When Au3Cs3Sb2 (Cmce) is calculated with HSE06 with spin-orbit coupling, the offset of the lowest direct bandgap above the fundamental bandgap (HSE06 hybrid functional with spin–orbit interaction) is 0.00 eV and the HSE06 band gap reduction due to spin-orbit coupling is 0.07 eV.